Computed values

In2SnSe4 (C2/m) by r²SCAN+rVV10 => cell volume per atom 26.9 Å3/atom